First-principles data

When Sr6TiMnSn2O14 [Amm2] is calculated with BEEF-vdW (remark: another spin order may be lower), the magnetic moment is 3.00 μB per formula unit.

When Mn(BF4)F [P-1] is calculated with r²SCAN+U, the magnetic moment is 0.00 μB per formula unit.

We ran DFT-HSE06 on Fr2Zn3S4 [Ibam] and found that its magnetic moment is 0.00 μB per formula unit.

When Sc3Mg3In2 [P4/mmm] is calculated with r²SCAN+rVV10 (remark: the magnetic order is undecided), the magnetic moment is 0.00 μB per formula unit.

When BaAgCuGeSe4 [I-4] is calculated with DFT-r2SCAN, the magnetic moment is 0.00 μB per formula unit.

When SiBO3 [R3] is calculated with DFT-r2SCAN, the magnetic moment is 0.00 μB per formula unit.

We ran DFT-r2SCAN on SrU2S5 (strontium uranium sulfide) [P2_1/c] and found that its magnetic moment is 4.0 μB per formula unit.

When Ag2HgGeSe2S2 [C2] is calculated with r²SCAN+rVV10, the magnetic moment is 0.00 μB per formula unit.

We ran rMS-RPBEl on intermetallic Mn2FePb [P4/mmm] (remark: another spin order may be lower) and found that its magnetic moment is 9.03 μB per formula unit.

We ran r²SCAN+U on MnOF [Pmn21] and found that its magnetic moment is 4.00 μB per formula unit.

When Mg2CuZnO4 (magnesium copper zinc oxide) [R3m] is calculated with DFT-PBE (remark: another spin order may be lower), the magnetic moment is 1.00 μB per formula unit.

We ran r²SCAN+U+rVV10 on MnO(OH) [Pna2_1] (remark: the magnetic order is undecided) and found that its magnetic moment is 4.0 μB per formula unit.

When Hf8InSi8Sb4Te4 [Cmmm] is calculated with r²SCAN+rVV10, the magnetic moment is 0.00 μB per formula unit.

When TlSbF6 [R-3] is calculated with r²SCAN+rVV10, the magnetic moment is 0.00 μB per formula unit.

We ran DFT-r2SCAN on intermetallic Co2Ni3 [Immm] (remark: doubtful; another spin order may be lower) and found that its magnetic moment is 5.78 μB per formula unit.

When intermetallic HfTa2Ga4 [I4/mmm] is calculated with DFT-r2SCAN, the magnetic moment is 0.00 μB per formula unit.